DFT results

compound & space group & method & interband ε2 (0.5 eV) & interband ε2 (0.75 eV) & interband ε2 (1 eV) & interband ε2 (1.25 eV) & interband ε2 (1.5 eV) & interband ε2 (2 eV) \\
\hline
Ge2NiZr & P4/nmm & r²SCAN & 64 & 44 & 42 & 33 & 26 & 19 \\